Computed values

Crystal, Space group, Functional, Result
cubic Ba2TiMoO6, "Fm-3m, cubic", PBEsol+DMFT, linear specific heat coefficient γ 31.02 mJ/(mol K²)
Nb3GaN, Cmcm, PBEsol+DMFT, linear specific heat coefficient γ 6.930 mJ/(mol K²)
Ba2Zn2Ga2Cr7Sn2O22, P-3m1, r2SCAN+U, vibrational entropy at 50 K 33 J/(mol K); vibrational entropy at 100 K 144 J/(mol K); vibrational entropy at 200 K 407 J/(mol K); vibrational entropy at 298 K 651 J/(mol K); vibrational entropy at 600 K 1199 J/(mol K); vibrational entropy at 1000 K 1646 J/(mol K)
monoclinic GaAl2P3, "Cc, monoclinic", r²SCAN, vibrational entropy at 50 K 7.8 J/(mol K); vibrational entropy at 100 K 31.8 J/(mol K); vibrational entropy at 200 K 86.4 J/(mol K); vibrational entropy at 298 K 132.6 J/(mol K); vibrational entropy at 600 K 227.4 J/(mol K); vibrational entropy at 1000 K 301.2 J/(mol K)